First-principles data

Ag1 Br1 Cs1 K1 Te1 in Cmc2$_{1}$; r²SCAN+rVV10; E$_{f}$: -1.23 eV atom⁻¹
Zr$_{2}$SnSe$_{6}$ (zirconium tin selenide) in P$\bar{3}$1m; r²SCAN+D3(BJ); E$_{f}$: -1.14 eV atom⁻¹
intermetallic CaIrZn$_{11}$ in C2/m; r2SCAN; E$_{f}$: -0.22 eV atom⁻¹
magnesium cyanamide (MgCN$_{2}$) in I$\bar{4}$2d; r2SCAN; E$_{f}$: -0.66 eV atom⁻¹; vs observed: MgCN2 (R-3m): formation enthalpy = -61 kcal/mol, or -0.661 eV/atom (298 K)
W$_{2}$Tc$_{5}$Ge$_{2}$ (tungsten technetium germanide) in I4/mmm; r2SCAN; E$_{f}$: -0.07 eV atom⁻¹
Au in Im-3m; r2SCAN; E$_{f}$: 0.02 eV atom⁻¹
HfPtNiZn in F-43m; LDA (remark: doubtful: it includes the strain energy of another functional's geometry); E$_{f}$: -0.66 eV atom⁻¹
Ca$_{4}$SnPbTe$_{6}$ (calcium tin lead telluride) in C2/m; LDA (remark: doubtful: it includes the strain energy of another functional's geometry); E$_{f}$: -1.20 eV atom⁻¹